| formula | symmetry | method | bulk modulus [GPa] |
|---|---|---|---|
| SrCaSnN | Cmcm | DFT-r2SCAN | 49 |
| Cs₂Na₂Cd₂Te₃Se | C2 | PET-OMAD-S (machine-learned potential) | 17 |
| Y₂Ni₃Si | R3̄m | DFT-r2SCAN | 127 |
| Pd₂O₂F₃ | C2/c | DFT-r2SCAN | 117 |
| Y₂PdZnO₆ | R3̄ | DFT-PBEsol | 118 |
| Sc4WMn5 | P4/mmm | PET-OMat-S (machine-learned potential) | 76 |
| In2AlN3 | Cmc21 | r2SCAN+rVV10 | 164 |
| CoNiInSb | Pmma | DFT-r2SCAN | 114 |
| Ta₃Hf₄ | I4/mmm | DFT-r2SCAN | 128 |
| NbPd₂Au₂ | C2/m | DFT-r2SCAN | 196 |
| BaCdCO₃F₂ | P6₃/m | DFT-PBEsol | 62 |
| Hf₃AsN | Cmcm | DFT-r2SCAN | 183 |